Simulation summary

Formula  Symmetry  Theory  N(EF) [per eV per atom]
Mg3 Pd6 Sc1  P2_1/m, #11  DFT-r2SCAN  0.26
TiTaNb4  C2/m  DFT-r2SCAN  1.57
Co1 Pt3  Cmmm, #65  DFT-r2SCAN  0.66
C1 La6 Rh3  P2_1/c, #14  DFT-r2SCAN  0.68
Ge1 La1 Ni1  I4_1md, #109  DFT-r2SCAN  0.75
In4 Ir2 Zn1  R-3m, #166  DFT-r2SCAN  0.43
Mg3 Pt4 Y2  P2_1/c, #14  DFT-r2SCAN  0.37
Ag3 Cu1 La3  Imm2, #44  DFT-r2SCAN  0.76
SmRu3B2  P6/mmm  DFT-r2SCAN  0.60
Nd2Ni5B4  C2/m  DFT-r2SCAN  0.47
Pd4Al3Ge  R3  DFT-r2SCAN  0.20
Cu6 Sc5 Ti1  Immm, #71  DFT-r2SCAN  0.66
B5 Ca2 Ru3  C2, #5  DFT-r2SCAN  0.24
Mg1 Ni1 Y1  C2/m, #12  DFT-r2SCAN  0.67
Pd8InSi2  C2/m  DFT-r2SCAN  0.36
Au1 C1 Hf1 Zr1  R3m, #160  DFT-r2SCAN  0.46
Cs2 Hg2 I4 Sn1  I4/mmm, #139  r²SCAN+rVV10  0.019
Ge2 Nb1 Ta1 Zr2  Immm, #71  DFT-r2SCAN  0.43
C1 N2 Ti4  Cmcm, #63  DFT-r2SCAN  0.27
Cu2InGe  P21/m  DFT-r2SCAN  0.30
Cr4 Sn1 Te8  R-3m, #166  r²SCAN+rVV10  0.37
Dy1 Mg1 Sn1  I4/mmm, #139  DFT-r2SCAN  0.33
In1 Ti2 V1  P4/mmm, #123  DFT-r2SCAN  0.67
S1 Zr3  Cmcm, #63  DFT-r2SCAN  0.50
Co3 Ta1  I4/mmm, #139  DFT-r2SCAN  0.45
Sc1 Si1 V1  P4/nmm, #129  DFT-r2SCAN  0.50
Al1 Co1 Ni1 Zn1  F-43m, #216  DFT-r2SCAN  0.26
Ca1 Ni1 Zn1  C2/m, #12  DFT-r2SCAN  0.53
Ce1 Co1 Os1  Imma, #74  DFT-r2SCAN  1.07
Al1 B6 Cr2  P6/mmm, #191  DFT-r2SCAN  0.19
Rh4 Sb1  I4/m, #87  DFT-r2SCAN  1.17
Ga1 Rh6 V1  P4/mmm, #123  DFT-r2SCAN  0.75